Computed values

1. cubic F2 Mn1 (No. 205): r²SCAN+U+rVV10 total magnetic moment 0.00 μB per formula unit
2. orthorhombic Ag1 La5 Te4 (No. 71): DFT-r2SCAN total magnetic moment 0.00 μB per formula unit